First-principles data

r²SCAN gives the (0 1 0) surface of orthorhombic Cd<sub>2</sub>SeTe<sub>2</sub>Zn [Cmc2<sub>1</sub>, no. 36] (slab thickness = 7.6 Å) a surface ionisation energy of 5.66 eV.
r2SCAN+rVV10 gives the (10-10) surface of hexagonal lithium peroxide a surface ionisation energy of 3.60 eV.
HISS predicts that a (110) film of BaInO<sub>5</sub>Ta (around 11 Å in thickness, indices relative to the ordered structure's axes, outermost Ba exchanged for Ra) has an ionisation energy of 6.74 eV.
PBEsol predicts that a sheet of Al<sub>2</sub>SSe (at the lattice parameters of Ga<sub>2</sub>SeS) has an ionisation energy of 6.00 eV.